Computed values

formula, space group, method, volume [Å³ per atom]
barium metatantalate, C2/m, MACE-MPA-0 (machine-learned potential), 16